Computed values

When V$_2$MoB$_6$ [P6/mmm] is calculated with r²SCAN, the energy above the ground-state hull is 64 meV per atom, the cohesive energy (E$_{coh}$) is 6.39 eV/atom, the electronic DOS g(E$_F$) is 0.36 per eV per atom, the bare Sommerfeld coefficient is 7.65 mJ/(mol K²) and the density is 5.98 g cm⁻³. We ran r²SCAN on CaFe$_2$Ga$_3$ [Cmcm] and found that its energy above the ground-state hull is 100 meV per atom, its cohesive energy (E$_{coh}$) is 3.59 eV/atom, its electronic DOS g(E$_F$) is 0.51 per eV per atom, its bare Sommerfeld coefficient is 7.26 mJ/(mol K²) and its density is 5.76 g cm⁻³. When TaMoC [C2/m] is calculated with r²SCAN, the energy above the ground-state hull is 54 meV per atom, the cohesive energy (E$_{coh}$) is 7.48 eV/atom, the electronic DOS g(E$_F$) is 0.37 per eV per atom, the bare Sommerfeld coefficient is 2.58 mJ/(mol K²), the density is 12.16 g cm⁻³ and the ΔH$_f$ (incl. SOC) is -0.416 eV/atom. We ran r²SCAN on β-calcium pentafluoroaluminate (CaAlF5) and found that its vibrational entropy S$_{vib}$ at T = 50 K is 9.8 J/(mol K), its vibrational entropy S$_{vib}$ at T = 100 K is 36.4 J/(mol K), its vibrational entropy S$_{vib}$ at T = 200 K is 96.6 J/(mol K), its vibrational entropy S$_{vib}$ at T = 298 K is 147.0 J/(mol K), its vibrational entropy S$_{vib}$ at T = 600 K is 254.8 J/(mol K) and its vibrational entropy S$_{vib}$ at T = 1000 K is 340.2 J/(mol K). We ran r2SCAN+rVV10 on amorphous silicon strontium oxynitride (Sr/(Si+Sr) = 0.09, N/(N+O) = 0.67) (remark: a learned potential made the glass) and found that its phonon entropy at room temperature is 1.46 k_B per atom and its zero-point vibrational energy (ZPVE) is 105 meV per atom. When PdSnAs [F$\bar{4}$3m] is calculated with r²SCAN, the energy above the ground-state hull is 150 meV per atom, the cohesive energy (E$_{coh}$) is 3.62 eV/atom, the electronic DOS g(E$_F$) is 0.58 per eV per atom, the bare Sommerfeld coefficient is 4.14 mJ/(mol K²), the density is 7.92 g cm⁻³ and the ΔH$_f$ (incl. SOC) is -0.200 eV/atom. Experiment gives IrSi (Pnma) a density of 13.065 g/cm³ (X-ray) and a formation enthalpy of -134 kJ/mol (298 K). We ran r²SCAN on iridium monosilicide (IrSi) [P2$_1$/c] and found that its energy above the ground-state hull is 56 meV per atom, its cohesive energy (E$_{coh}$) is 6.57 eV/atom, its electronic DOS g(E$_F$) is 0.08 per eV per atom, its bare Sommerfeld coefficient is 0.36 mJ/(mol K²), its density is 13.26 g cm⁻³ and its ΔH$_f$ (incl. SOC) is -0.643 eV/atom. When K4CdAs2 [R-3m] is calculated with PET-OMAD-S (machine-learned potential), the entropy (298.15 K) is 331.03 J/(mol K). When epsilon-Ti2N [P42/mnm] is calculated with r2SCAN, harmonic, the upper edge divided by lower edge of the lowest-frequency gap in the r2SCAN phonon spectrum (set to 1 without a gap) is 1.24, the E$_{ZPE}$ (r2SCAN) is 67.0 meV per atom and the vib. entropy (298 K, r2SCAN) is 51.6 J/(mol K). We ran PBEsol+DMFT on HfTiIr2Au2Ga2 [P-4m2] and found that its electronic specific heat coefficient C$_{el}$/T is 9.184 mJ/(mol K²). When CaMg$_2$Rh$_2$ [P4/mbm] is calculated with r²SCAN, the energy above the ground-state hull is 41 meV per atom, the cohesive energy (E$_{coh}$) is 3.67 eV/atom, the electronic DOS g(E$_F$) is 0.27 per eV per atom, the bare Sommerfeld coefficient is 3.25 mJ/(mol K²) and the density is 5.47 g cm⁻³. We ran r2SCAN+U on V$_2$O$_3$F [Cmcm] and found that its vibrational entropy S$_{vib}$ at T = 50 K is 3.6 J/(mol K), its vibrational entropy S$_{vib}$ at T = 100 K is 18.0 J/(mol K), its vibrational entropy S$_{vib}$ at T = 200 K is 59.4 J/(mol K), its vibrational entropy S$_{vib}$ at T = 298 K is 98.4 J/(mol K), its vibrational entropy S$_{vib}$ at T = 600 K is 186.6 J/(mol K) and its vibrational entropy S$_{vib}$ at T = 1000 K is 259.2 J/(mol K). We ran PBEsol+DMFT on Co$_3$As [Pm$\bar{3}$n] and found that its electronic specific heat coefficient C$_{el}$/T is 68.20 mJ/(mol K²). We ran r²SCAN on TlCd3O4 [Pmn21] and found that its energy above the ground-state hull is 101 meV per atom, its cohesive energy (E$_{coh}$) is 3.11 eV/atom, its electronic DOS g(E$_F$) is 0.24 per eV per atom, its bare Sommerfeld coefficient is 4.48 mJ/(mol K²), its density is 7.42 g cm⁻³ and its ΔH$_f$ (incl. SOC) is -1.016 eV/atom. When V$_4$AuSnC$_2$ [P$\bar{6}$m2] is calculated with r²SCAN, the energy above the ground-state hull is 65 meV per atom, the cohesive energy (E$_{coh}$) is 5.47 eV/atom, the electronic DOS g(E$_F$) is 0.58 per eV per atom, the bare Sommerfeld coefficient is 10.88 mJ/(mol K²), the density is 8.75 g cm⁻³ and the ΔH$_f$ (incl. SOC) is -0.404 eV/atom. Measurements on BeTe (zinc blende, F-43m) find a linear thermal expansion coefficient of 7.66 10⁻⁶/K (300 K). When beryllium telluride (BeTe) [Cmc2$_1$] is calculated with r²SCAN, the mean linear expansion coefficient α at room temperature is 7.560 10⁻⁶/K, the average Grüneisen parameter at room temperature is 0.890, the heat capacity at constant pressure (300 K) is 41.68 J/(mol K) and the entropy (298.15 K) is 52.76 J/(mol K). We ran r2SCAN+U on Fe$_4$OF$_6$ [P4$_2$/nmc] and found that its isochoric molar heat capacity at 50 K is 40 J/(mol K), its isochoric molar heat capacity at 100 K is 117 J/(mol K), its isochoric molar heat capacity at 200 K is 204 J/(mol K), its isochoric molar heat capacity at 298 K is 236 J/(mol K), its isochoric molar heat capacity at 600 K is 264 J/(mol K) and its isochoric molar heat capacity at 1000 K is 271 J/(mol K). When BaMo(BO$_3$)$_2$ [P$\bar{1}$] is calculated with r2SCAN+U, the vibrational entropy S$_{vib}$ at T = 50 K is 19 J/(mol K), the vibrational entropy S$_{vib}$ at T = 100 K is 56 J/(mol K), the vibrational entropy S$_{vib}$ at T = 200 K is 127 J/(mol K), the vibrational entropy S$_{vib}$ at T = 298 K is 185 J/(mol K), the vibrational entropy S$_{vib}$ at T = 600 K is 317 J/(mol K) and the vibrational entropy S$_{vib}$ at T = 1000 K is 432 J/(mol K). We ran r²SCAN on Y$_5$AgAu$_4$ [P4/mmm] and found that its energy above the ground-state hull is 29 meV per atom, its cohesive energy (E$_{coh}$) is 4.52 eV/atom, its electronic DOS g(E$_F$) is 0.52 per eV per atom, its bare Sommerfeld coefficient is 12.2 mJ/(mol K²), its density is 9.59 g cm⁻³ and its ΔH$_f$ (incl. SOC) is -0.825 eV/atom. We ran r²SCAN on BaAlSi$_5$O$_2$N$_7$ [P1] and found that its vibrational entropy S$_{vib}$ at T = 50 K is 16 J/(mol K), its vibrational entropy S$_{vib}$ at T = 100 K is 51 J/(mol K), its vibrational entropy S$_{vib}$ at T = 200 K is 131 J/(mol K), its vibrational entropy S$_{vib}$ at T = 298 K is 211 J/(mol K), its vibrational entropy S$_{vib}$ at T = 600 K is 413 J/(mol K) and its vibrational entropy S$_{vib}$ at T = 1000 K is 595 J/(mol K). When AgCdInS3 [Cm] is calculated with r2SCAN+rVV10, the vibrational entropy S$_{vib}$ at T = 50 K is 46.2 J/(mol K), the vibrational entropy S$_{vib}$ at T = 100 K is 96.6 J/(mol K), the vibrational entropy S$_{vib}$ at T = 200 K is 172.8 J/(mol K), the vibrational entropy S$_{vib}$ at T = 298 K is 226.2 J/(mol K), the vibrational entropy S$_{vib}$ at T = 600 K is 326.4 J/(mol K) and the vibrational entropy S$_{vib}$ at T = 1000 K is 402.0 J/(mol K). When MgTi$_4$O$_8$(0 0 1) [F$\bar{4}$3m] (12.6 Å thin film) is calculated with PBEsol+DMFT, the electronic specific heat coefficient C$_{el}$/T is 21.05 mJ/(mol K²). We ran r2SCAN+rVV10, harmonic on Sc$_5$GeTe$_5$ [C2/m] and found that its upper limit of the r2SCAN phonon spectrum is 257 1/cm, its vib. entropy (298 K, r2SCAN) is 404 J/(mol K), its largest imaginary phonon frequency (r2SCAN, given as negative, 0 if none) is 0 1/cm, its RMS displacement of Te along one axis at 0 K (r2SCAN) is 0.0384 Å, its average vibrational frequency of Te (r2SCAN) is 108 1/cm and its Te-sublattice mean force constant at the r2SCAN level is 104 N/m. When Mg$_3$GaSn$_2$ [C2/c] is calculated with r²SCAN, the energy above the ground-state hull is 137 meV per atom, the cohesive energy (E$_{coh}$) is 2.48 eV/atom, the electronic DOS g(E$_F$) is 0.37 per eV per atom, the bare Sommerfeld coefficient is 5.22 mJ/(mol K²), the density is 4.78 g cm⁻³ and the ΔH$_f$ (incl. SOC) is -0.064 eV/atom.